| Crystal | Symmetry | Theory | Result |
|---|---|---|---|
| La2Ag3GaAl4 | P-4m2 | DFT (r2SCAN) | interband ε2 at 3 eV 11; interband ε2 at 5 eV 7.4 |
| Mg3RhIn3 | P63/mmc | DFT (r2SCAN) | interband ε2 at 0.5 eV 72; interband ε2 at 0.75 eV 54; interband ε2 at 1 eV 46; interband ε2 at 1.25 eV 41; interband ε2 at 1.5 eV 27; interband ε2 at 2 eV 21 |
| PtIn3 | Cmcm | DFT (r2SCAN) | interband ε2 at 3 eV 13; interband ε2 at 5 eV 6.2 |
| Zr3N | R-3c | DFT (r2SCAN) | interband ε2 at 0.5 eV 43; interband ε2 at 0.75 eV 31; interband ε2 at 1 eV 27; interband ε2 at 1.25 eV 30; interband ε2 at 1.5 eV 24; interband ε2 at 2 eV 21 |